Simulation summary

Nb6Mn6GeSi5 (space group P-62m) was studied in DFT-r2SCAN, where its ρ equals 6.97 g/cm^3, its energy relative to competing phases equals 17 meV atom⁻¹, its cohesive energy E_c equals 5.30 eV/atom and its DOS at the Fermi level equals 0.48 per eV per atom. Within r2SCAN+rVV10, Ga₀.₄₅Sn₀.₂₈In₀.₂₇O₁.₆₄ glass (remark: a learned potential made the glass) is found to have a mass density of 6.145 g/cm^3, a Young's modulus E of 124.614 GPa, a mean cation coordination number of 5.329, an average bond length d_avg of 2.030 angstrom and a ΔE_f of -1.860 eV/atom. Ca2Pd2Sn (space group Fdd2) was studied in DFT-r2SCAN, where its ρ equals 5.90 g/cm^3, its cohesive energy E_c equals 3.94 eV/atom and its DOS at the Fermi level equals 0.203 per eV per atom. Within r2SCAN+rVV10, In₁₂O₁₉Sr (space group P6₃/mmc, #194) is found to have a ρ of 6.80 g/cm^3, an energy relative to competing phases of 81 meV atom⁻¹ and a cohesive energy E_c of 4.66 eV/atom. amorphous In76Sn17Hf7 oxide was studied in r2SCAN+rVV10 (remark: a learned potential made the glass), where its mass density equals 6.97 g/cm^3. Within r2SCAN+rVV10, Zr4P2Te3 (space group P-3m1) is found to have a ρ of 6.31 g/cm^3, an energy relative to competing phases of 48 meV atom⁻¹, a cohesive energy E_c of 5.57 eV/atom and a DOS at the Fermi level of 0.41 per eV per atom. Ba₄O₁₂PbTi₃ (space group Pm, #6) was studied in DFT-PBEsol, where its ρ equals 6.74 g/cm^3 and its energy relative to competing phases equals 10 meV atom⁻¹. Within DFT-PBEsol, Cd₃SeTe₂ (space group C222, #21) is found to have a ρ of 6.575 g/cm^3, an average nearest-neighbor distance of 2.747 angstrom, an a-axis length of 4.486 angstrom, a unit-cell parameter b of 7.531 angstrom and a d_avg (Cd site to first-shell neighbours) of 2.747 angstrom.